Computed values

We ran r2SCAN meta-GGA on TbPd2Ge [Pnma] (remark: metallic, and in good metals electrons carry most of the heat) and found that its bulk modulus divided by modulus of rigidity is 2.84, its speed of longitudinal sound waves is 4.31 km s⁻¹, its S-wave velocity V_S is 2.11 km s⁻¹, its average speed of sound is 2.37 km s⁻¹, its θ_Debye is 268 K and its minimum lattice thermal conductivity is 0.69 W/(m K). We ran r2SCAN meta-GGA on monoclinic HfTi4Ru [C2/m, no. 12] (remark: metallic, and in good metals electrons carry most of the heat) and found that its bulk modulus divided by modulus of rigidity is 1.93, its speed of longitudinal sound waves is 5.54 km s⁻¹, its S-wave velocity V_S is 3.06 km s⁻¹, its average speed of sound is 3.41 km s⁻¹, its θ_Debye is 395 K and its minimum lattice thermal conductivity is 0.98 W/(m K). When orthorhombic LaYIr2Al [Imm2, no. 44] is calculated with r2SCAN meta-GGA (remark: metallic, and in good metals electrons carry most of the heat), the bulk modulus divided by modulus of rigidity is 3.17, the speed of longitudinal sound waves is 4.06 km s⁻¹, the S-wave velocity V_S is 1.91 km s⁻¹, the average speed of sound is 2.15 km s⁻¹, the θ_Debye is 231 K and the minimum lattice thermal conductivity is 0.57 W/(m K).